First-principles data

At the DFT (r2SCAN) level, Th3Ga2S2 (Immm) shows a ΔHf of -1.2 eV/atom.
According to r2SCAN+SOC, HgCd4Se5 (P3m1) has a valence-band spin splitting of 0.00 meV, a conduction-electron spin splitting of 0.00 meV and a spin-splitting coefficient α for conduction electrons of 0.11 eV Å.
According to r2SCAN+rVV10 with HSE06 band edges, the Mg2NF(001) [I41/amd]/Sr2NI(0001) [R-3m] interface has a valence-band offset (Mg2NF minus Sr2NI) of 1.26 eV and a conduction-band offset (Mg2NF minus Sr2NI) of 2.14 eV.
According to DFT (r2SCAN), Sr2NiCu6Zn (C2/m) has a colour parameter L* of 82, a CIELAB a* (+ red, − green) of -1, a b* coordinate in CIELAB colour space of 0.00 and a CIELAB chroma C* of 1.
At the PET-MAD-S 1.6 (machine-learned potential) level, titanium diselenide (TiSe2) (R-3m) (remark: doubtful: it includes the strain energy of another functional's geometry) shows a ΔHf of -1.3 eV/atom.
According to DFT-PBEsol, RhCu7 (P4/mmm) (remark: without LO-TO splitting) has an ω_max(Γ) of 260 cm^-1.
According to r2SCAN+rVV10, C14H18O7 (P21) has an E_above_hull of 223 meV per atom, a crystal binding energy relative to isolated atoms of 4.74 eV/atom and a crystallographic density Dx of 1.46 g/cc.
According to DFT (r2SCAN), CaPtO3 (Cmcm) has a ΔHf of -1.8 eV/atom.
At the DFT (r2SCAN) level, Ni5Cu2Ga2 (C2/m) shows a mean atoms-in-molecules (AIM) charge on Ni of -0.13 e, a mean atoms-in-molecules (AIM) charge on Cu of -0.03 e and a mean atoms-in-molecules (AIM) charge on Ga of 0.36 e.
According to r2SCAN with HSE06 band edges, N replacing S (N_S) in ordered CuGa0.5Al0.5SeS (C2) (at the allowed chemical potentials that minimize its formation energy) (remark: further charges may be stable) has a defect formation energy with EF halfway between the VBM and CBM of 1.76 eV.
At the r2SCAN with HSE06 band edges level, a Ta self-interstitial (Ta_i) in Ta2Ni3S8 (Pbam) (at the allowed chemical potentials that minimize its formation energy) (remark: further charges may be stable) shows a formation energy at the VBM for charge state +3 of 0.56 eV.
According to DFT (r2SCAN), VRu2Zn (P4/mmm) has a modulus of elasticity in shear of 94.6 GPa, a Young's modulus of elasticity of 251 GPa, a Poisson's ratio (μ) of 0.33, a crystallographic density Dx of 9.94 g/cc, a modulus of hydrostatic compression of 237 GPa and a universal anisotropy index A^U of 0.31.